formula & space group & theory & result \\
\hline
YPaS3 & #62 & r2SCAN & abs(m_spin) on Pa (SOC) 0.85 μB \\
CrSbO5 & #15 & r²SCAN+U & abs(m_spin) on Cr (SOC) 0.76 μB \\
CaTa2F11 & #72 & r2SCAN & abs(m_spin) on Ta (SOC) 0.19 μB; spin contribution to the total magnetic moment with SOC 0.96 μB per formula unit \\
Na3Hg2PdO6 & C2/m & r2SCAN & abs(m_spin) on O (SOC) 0.14 μB \\